Computed values

Q: What does evGW0 from r2SCAN give for orthorhombic barium calcium magnesium telluride (BaCaMgTe$_3$) [Pnma, no. 62]?
A: The minimum vertical QP gap in eigenvalue-only self-consistent GW with fixed W (evGW0) is 3.23 eV.

Task: estimate the evGW0 from r2SCAN result for monoclinic YScO$_4$ [Cm, no. 8].
Answer: minimum vertical QP gap in eigenvalue-only self-consistent GW with fixed W (evGW0) 6.75 eV

Task: estimate the evGW0 from r2SCAN result for tetragonal Tl$_4$KSe$_2$I [I4/mcm, no. 140].
Answer: minimum vertical QP gap in eigenvalue-only self-consistent GW with fixed W (evGW0) 1.11 eV